compound, symmetry, method, result
VNi14Sb, No. 123, DFT (r2SCAN), magnetic polarization J 0.38 T; spin polarization at the Fermi level -79 %
C7H15B10CoS2, No. 2, r²SCAN+rVV10, magnetic polarization J 0.033 T
TlCaVBr6, No. 15, r²SCAN+U+rVV10, magnetic polarization J 0.079 T
WFe4Ni, No. 216, DFT (r2SCAN), magnetic polarization J 1.26 T; spin polarization at the Fermi level -31 %
YMgNi10, No. 47, DFT (r2SCAN), magnetic polarization J 0.35 T; spin polarization at the Fermi level -58 %
YZr2Ag, P4mm, DFT (r2SCAN), magnetic polarization J 0.077 T; spin polarization at the Fermi level 15 %
Mn5Te8, No. 12, r²SCAN+rVV10, magnetic polarization J 0.66 T; spin polarization at the Fermi level 92 %
CaTiVO5, No. 15, r²SCAN+U, magnetic polarization J 0.12 T